Formula  Symmetry  Functional  Result
Cu2AlGaO4  Imm2  DFT-PBEsol  conventional cell volume 334.1 Å³; number of formula units Z 4
La2OsIr3Si4  C222  DFT-PBE  conventional cell volume (20 atoms) 357.0 Å³; volume per atom 17.85 Å³
Na2CuAsS4  I-42m  MACE-MPA-0 (machine-learned potential)  conventional cell volume (Z = 2) 380.4 Å³
orthorhombic perovskite barium metatitanate  -  DFT-r2SCAN  conventional cell volume (Z = 2) 130.2 Å³
CoCuAl2  I4/mmm  EAM (force field)  conventional cell volume (Z = 4) 213.8 Å³; volume per atom 13.36 Å³
K4AgAlSn2  C2/m  PET-OMAD-S (machine-learned potential)  conventional cell volume 548.5 Å³; number of formula units Z 2
ZnGeTeO6  P312  DFT-r2SCAN  conventional cell volume 97.02 Å³; number of atoms in the cell 9
BaW24Al4Ge2B24  P-42m  DFT-r2SCAN  conventional cell volume 643.5 Å³; number of formula units Z 1
Ag2CdSnTe3S  Cm  DFT-r2SCAN  conventional cell volume (Z = 2) 501.0 Å³
Ba4AsCl5  Immm  MACE-MPA-0 (machine-learned potential)  conventional cell volume 745.5 Å³; number of formula units Z 2
CuAl2AsSe2  F222  vdW-DF-C09  conventional cell volume (Z = 4) 539.1 Å³
In4AsP3  P-43m  r2SCAN+rVV10  conventional cell volume 209.0 Å³; number of atoms in the cell 8
IrN6F  Pnma  r2SCAN+rVV10  conventional cell volume 521.0 Å³; number of atoms in the cell 32
Pd5Ag3  Cmmm  rMS-RPBEl  conventional cell volume 250.0 Å³; number of formula units Z 2
VMoNi8  Pmmm  SG4  conventional cell volume (10 atoms) 110.8 Å³
CdZnGeO4  I2_12_12_1  DFT-r2SCAN  conventional cell volume (Z = 4) 366.5 Å³; volume per atom 13.09 Å³
PtZnCo7  Imm2  PET-OMat-S (machine-learned potential)  conventional cell volume (18 atoms) 211.9 Å³
Cs2Te5  C2/m  DFT-HSE06  conventional cell volume (Z = 2) 614.0 Å³; volume per atom 43.85 Å³
La3Pd4P4  Immm  DFT-r2SCAN  conventional cell volume 430.8 Å³; number of formula units Z 2
HgGaS2  I4/mcm  PET-OMAD-S (machine-learned potential)  conventional cell volume (16 atoms) 342.1 Å³
Ba4Sr2Ca3  C2/m  PET-OMat-S (machine-learned potential)  conventional cell volume (18 atoms) 977.0 Å³
YAlO3 (yttrium monoaluminate)  P3m1  SevenNet-0+D3(BJ) (machine-learned potential)  conventional cell volume 58.36 Å³; number of atoms in the cell 5
Ga3P2As  I-4m2  DFT-PBE  conventional cell volume (Z = 2) 261.1 Å³; volume per atom 21.76 Å³
WMoSe4  Pmma  rev-vdW-DF2  conventional cell volume (12 atoms) 247.2 Å³